First-principles data

formula, symmetry, functional, result
MnNa2Ge2Se6, #140, r2SCAN+rVV10, per-axis rms displacement of Na atoms from equilibrium at 0 K 0.092 Å; per-axis rms displacement of Mn atoms from equilibrium at 0 K 0.055 Å; per-axis rms displacement of Ge atoms from equilibrium at 0 K 0.044 Å; per-axis rms displacement of Se atoms from equilibrium at 0 K 0.049 Å
HfCoAs, Pnma, r2SCAN, per-axis rms displacement of Hf atoms from equilibrium at 0 K 0.029 Å; per-axis rms displacement of Co atoms from equilibrium at 0 K 0.040 Å; per-axis rms displacement of As atoms from equilibrium at 0 K 0.035 Å
CaCrO5P, #15, r2SCAN+U, per-axis rms displacement of Ca atoms from equilibrium at 0 K 0.053 Å; per-axis rms displacement of Cr atoms from equilibrium at 0 K 0.037 Å; per-axis rms displacement of P atoms from equilibrium at 0 K 0.038 Å; per-axis rms displacement of O atoms from equilibrium at 0 K 0.055 Å
AlLaTeO6, #163, r2SCAN, per-axis rms displacement of La atoms from equilibrium at 0 K 0.035 Å; per-axis rms displacement of Al atoms from equilibrium at 0 K 0.044 Å; per-axis rms displacement of Te atoms from equilibrium at 0 K 0.028 Å; per-axis rms displacement of O atoms from equilibrium at 0 K 0.055 Å
LaMgSn2, I-42m, r2SCAN, per-axis rms displacement of La atoms from equilibrium at 0 K 0.037 Å; per-axis rms displacement of Mg atoms from equilibrium at 0 K 0.071 Å; per-axis rms displacement of Sn atoms from equilibrium at 0 K 0.041 Å
A15 Nb3Pt, Pm-3n, r2SCAN, per-axis rms displacement of Nb atoms from equilibrium at 0 K 0.037 Å; per-axis rms displacement of Pt atoms from equilibrium at 0 K 0.033 Å
SnGaSr, #194, r2SCAN, per-axis rms displacement of Sr atoms from equilibrium at 0 K 0.046 Å; per-axis rms displacement of Ga atoms from equilibrium at 0 K 0.048 Å; per-axis rms displacement of Sn atoms from equilibrium at 0 K 0.040 Å
BaSrZn2F8, I-4, r2SCAN, per-axis rms displacement of Ba atoms from equilibrium at 0 K 0.039 Å; per-axis rms displacement of Sr atoms from equilibrium at 0 K 0.042 Å; per-axis rms displacement of Zn atoms from equilibrium at 0 K 0.048 Å; per-axis rms displacement of F atoms from equilibrium at 0 K 0.073 Å
PdCsF3, #221, r2SCAN, per-axis rms displacement of Cs atoms from equilibrium at 0 K 0.042 Å; per-axis rms displacement of Pd atoms from equilibrium at 0 K 0.035 Å; per-axis rms displacement of F atoms from equilibrium at 0 K 0.067 Å
Zn4B2S6O25, #147, r2SCAN, per-axis rms displacement of Zn atoms from equilibrium at 0 K 0.045 Å; per-axis rms displacement of B atoms from equilibrium at 0 K 0.052 Å; per-axis rms displacement of S atoms from equilibrium at 0 K 0.041 Å; per-axis rms displacement of O atoms from equilibrium at 0 K 0.061 Å
MnLiAs, #129, r2SCAN, per-axis rms displacement of Li atoms from equilibrium at 0 K 0.092 Å; per-axis rms displacement of Mn atoms from equilibrium at 0 K 0.047 Å; per-axis rms displacement of As atoms from equilibrium at 0 K 0.042 Å
Cu2ErGe2, #139, r2SCAN, per-axis rms displacement of Er atoms from equilibrium at 0 K 0.035 Å; per-axis rms displacement of Cu atoms from equilibrium at 0 K 0.046 Å; per-axis rms displacement of Ge atoms from equilibrium at 0 K 0.040 Å
Mg6MnSe8, Fm-3m, r2SCAN, per-axis rms displacement of Mg atoms from equilibrium at 0 K 0.061 Å; per-axis rms displacement of Mn atoms from equilibrium at 0 K 0.043 Å; per-axis rms displacement of Se atoms from equilibrium at 0 K 0.042 Å
orthorhombic CuGeO3, -, r2SCAN+rVV10, per-axis rms displacement of Cu atoms from equilibrium at 0 K 0.043 Å; per-axis rms displacement of Ge atoms from equilibrium at 0 K 0.037 Å; per-axis rms displacement of O atoms from equilibrium at 0 K 0.058 Å
CdCu2SiS4, #121, r2SCAN, per-axis rms displacement of Cu atoms from equilibrium at 0 K 0.054 Å; per-axis rms displacement of Cd atoms from equilibrium at 0 K 0.046 Å; per-axis rms displacement of Si atoms from equilibrium at 0 K 0.047 Å; per-axis rms displacement of S atoms from equilibrium at 0 K 0.050 Å
D022 Al3Ti, -, r2SCAN, per-axis rms displacement of Ti atoms from equilibrium at 0 K 0.039 Å; per-axis rms displacement of Al atoms from equilibrium at 0 K 0.051 Å
Ba4In2Te2Se5, P4/mbm, r2SCAN+rVV10, per-axis rms displacement of Ba atoms from equilibrium at 0 K 0.042 Å; per-axis rms displacement of In atoms from equilibrium at 0 K 0.041 Å; per-axis rms displacement of Te atoms from equilibrium at 0 K 0.043 Å; per-axis rms displacement of Se atoms from equilibrium at 0 K 0.047 Å
Ag2Al2SeS3, C2, r2SCAN, per-axis rms displacement of Ag atoms from equilibrium at 0 K 0.055 Å; per-axis rms displacement of Al atoms from equilibrium at 0 K 0.053 Å; per-axis rms displacement of Se atoms from equilibrium at 0 K 0.045 Å; per-axis rms displacement of S atoms from equilibrium at 0 K 0.053 Å
VK2Br2F4, #69, r2SCAN+U, per-axis rms displacement of K atoms from equilibrium at 0 K 0.066 Å; per-axis rms displacement of V atoms from equilibrium at 0 K 0.048 Å; per-axis rms displacement of Br atoms from equilibrium at 0 K 0.055 Å; per-axis rms displacement of F atoms from equilibrium at 0 K 0.078 Å
Ag6GeO4(SeO4), I41/amd, r2SCAN, per-axis rms displacement of Ag atoms from equilibrium at 0 K 0.045 Å; per-axis rms displacement of Ge atoms from equilibrium at 0 K 0.038 Å; per-axis rms displacement of Se atoms from equilibrium at 0 K 0.038 Å; per-axis rms displacement of O atoms from equilibrium at 0 K 0.064 Å
SrGeTeO6, #149, r2SCAN, per-axis rms displacement of Sr atoms from equilibrium at 0 K 0.041 Å; per-axis rms displacement of Ge atoms from equilibrium at 0 K 0.035 Å; per-axis rms displacement of Te atoms from equilibrium at 0 K 0.029 Å; per-axis rms displacement of O atoms from equilibrium at 0 K 0.054 Å
AgBaTeF, #129, r2SCAN+rVV10, per-axis rms displacement of Ag atoms from equilibrium at 0 K 0.054 Å; per-axis rms displacement of Ba atoms from equilibrium at 0 K 0.039 Å; per-axis rms displacement of Te atoms from equilibrium at 0 K 0.041 Å; per-axis rms displacement of F atoms from equilibrium at 0 K 0.067 Å
K3PO4, #62, r2SCAN, per-axis rms displacement of K atoms from equilibrium at 0 K 0.061 Å; per-axis rms displacement of P atoms from equilibrium at 0 K 0.045 Å; per-axis rms displacement of O atoms from equilibrium at 0 K 0.069 Å
Mg2TeS, R3m, r2SCAN+rVV10, per-axis rms displacement of Mg atoms from equilibrium at 0 K 0.062 Å; per-axis rms displacement of Te atoms from equilibrium at 0 K 0.044 Å; per-axis rms displacement of S atoms from equilibrium at 0 K 0.056 Å